1. Cl4 Cs1 Ge1 Rb1 (I4mm), +2% [110] uniaxial strain: DFT-LDA (remark: without LO-TO splitting) highest optical phonon frequency at Γ 216 cm⁻¹
2. Ta2MoN3 (R32): PET-MAD-S 1.6 (machine-learned potential) (remark: without LO-TO splitting) highest optical phonon frequency at Γ 524 cm⁻¹
3. C32H16O6 (P21/c), at 3 GPa: rVV10 (remark: doubtful: the cell isn't fully relaxed; without LO-TO splitting) highest optical phonon frequency at Γ 3179 cm⁻¹
4. Hf1 Re1 Se4 (Cmmm): PET-OMat-S (machine-learned potential) (remark: without LO-TO splitting) highest optical phonon frequency at Γ 247 cm⁻¹
5. Mn3NP (Cmcm): r2SCAN meta-GGA (remark: doubtful; without LO-TO splitting) highest optical phonon frequency at Γ 662 cm⁻¹
6. Au3 Cs3 P2 (R-3m), +1.5% [11-20] uniaxial strain: HSE06 hybrid DFT (remark: without LO-TO splitting) highest optical phonon frequency at Γ 300 cm⁻¹
7. Na2 O13 Ti6 (C2/m): r2SCAN meta-GGA (remark: without LO-TO splitting) highest optical phonon frequency at Γ 957 cm⁻¹
8. N2 Ta1 Ti1 Zr2 (Amm2): SevenNet-0 (machine-learned potential) (remark: without LO-TO splitting) highest optical phonon frequency at Γ 525 cm⁻¹
9. Pt5 Ta1 (Cmmm): EAM (force field) (remark: without LO-TO splitting) highest optical phonon frequency at Γ 160 cm⁻¹
10. Ca4 F4 Se1 Te1 (Cmmm), (001) biaxial strain, ε_∥ = +3%, ε_⊥ = 0: DFT (PBEsol) (remark: without LO-TO splitting) highest optical phonon frequency at Γ 353 cm⁻¹
11. Al4 Co2 Mn1 (R-3m): MACE-MPA-0 (machine-learned potential) (remark: not the ground state; without LO-TO splitting) highest optical phonon frequency at Γ 337 cm⁻¹
12. Ba8 F2 O1 Sb4 (I4/mmm): r2SCAN+rVV10 (remark: has imaginary modes; without LO-TO splitting) highest optical phonon frequency at Γ 277 cm⁻¹
13. Ga1 N4 P1 Zn2 (I-4), +2% equibiaxial strain in (001): DFT (PBEsol) (remark: without LO-TO splitting) highest optical phonon frequency at Γ 851 cm⁻¹
14. Fe1 Mn2 (C2/c): DFT (PBEsol) (remark: without LO-TO splitting) highest optical phonon frequency at Γ 321 cm⁻¹
15. MgPdGa (P-6m2): HSE12 (remark: without LO-TO splitting) highest optical phonon frequency at Γ 240 cm⁻¹
16. Ga1 In3 N5 Sc1 (R3m), -2.25% equibiaxial strain in (0001): HSE06 hybrid DFT (remark: without LO-TO splitting) highest optical phonon frequency at Γ 722 cm⁻¹
17. Cu2 S2 Se2 Ti1 Zn1 (Fmm2): r2SCAN meta-GGA (remark: without LO-TO splitting) highest optical phonon frequency at Γ 398 cm⁻¹
18. Sr2ZnBiP (P21/m): r2SCAN+rVV10 (remark: without LO-TO splitting) highest optical phonon frequency at Γ 370 cm⁻¹
19. O13 Sc2 Ti5 (Cmcm): r2SCAN meta-GGA (remark: without LO-TO splitting) highest optical phonon frequency at Γ 836 cm⁻¹
20. Al1 Nb5 (Cmmm): r2SCAN meta-GGA (remark: without LO-TO splitting) highest optical phonon frequency at Γ 317 cm⁻¹
21. H4 Mg1 Sr1 (Cmc21): r2SCAN meta-GGA (remark: without LO-TO splitting) highest optical phonon frequency at Γ 1431 cm⁻¹
22. KScPo2 (P63/mmc): DFT (PBEsol) (remark: without LO-TO splitting) highest optical phonon frequency at Γ 223 cm⁻¹
23. ZrHfNbN3 (P3m1): DFT (PBEsol) (remark: without LO-TO splitting) highest optical phonon frequency at Γ 546 cm⁻¹
24. Al1 Ga5 P2 Sb4 (P3m1): r2SCAN meta-GGA (remark: without LO-TO splitting) highest optical phonon frequency at Γ 353 cm⁻¹